Computed values

1. monoclinic MgPbSn₄Se₆ [P2/m], [001]–[010] shear strain: +1.2%: SevenNet-l3i5 (machine-learned potential) (remark: without LO-TO splitting) highest-frequency Γ mode without LO–TO splitting 188 cm-1
2. monoclinic La₃Si₃Cl₂ [C2/m], (100) face, terminated by Cl over Cl: r2SCAN+rVV10 specific surface energy 0.70 J m⁻²
3. Cu(111) on WO3(001) (monoclinic tungsten trioxide structure): r2SCAN+rVV10 with HSE06 band edges n-type barrier height 0.21 eV
4. monoclinic LuI₃O₉ [P2₁/c], at the lattice parameters of EuI₃O₉: DFT-r2SCAN Debye temperature (elastic) 269.4 K
5. tetragonal Mg₃CdTe₄ [P-4m2]: r2SCAN+rVV10 (remark: without LO-TO splitting) highest-frequency Γ mode without LO–TO splitting 286 cm-1
6. monoclinic Tl₃TbBi₂S₆ [C2/m]: r2SCAN+rVV10 conduction-band effective mass 0.28 m_0
7. monoclinic Ba₃(BO₃)₂ [C2/m]: DFT-r2SCAN cell volume per atom 15.7 Å^3/atom
8. orthorhombic Ca₂NiAu [Pmma]: DFT-r2SCAN mass density 5.87 g cm⁻³, energy above the lowest-energy combination of other phases 79 meV per atom, cohesive energy 3.49 eV per atom, DOS at EF 0.65 per eV per atom
9. BaYAgS3 [Cmcm], holes: r2SCAN + spin-orbit coupling highest power factor normalised by the relaxation time at room temperature with a Seebeck coefficient of magnitude no less than 100 microvolts per K 8.4 ×10¹⁰ W/(m K² s)
10. trigonal CdScPuO₆ [P-31c]: DFT-r2SCAN on-site magnetic moment m_Pu 1.16 μB, on-site magnetic moment m_O -0.06 μB
11. Hf2PdSb3 [P-4m2]: DFT-r2SCAN N_5d(EF) of Hf in states/(eV·Hf atom) 0.61, N_4d(EF) of Pd in states/(eV·Pd atom) 0.29, N_5s(EF) of Sb in states/(eV·Sb atom) 0.014, N_5p(EF) of Sb in states/(eV·Sb atom) 0.32
12. melt-quenched amorphous Ta₁₅.₆Ti₁₂.₅Bi₃.₁O₆₈.₈: r2SCAN+rVV10 (remark: a learned potential made the glass) ρ 6.60 g cm⁻³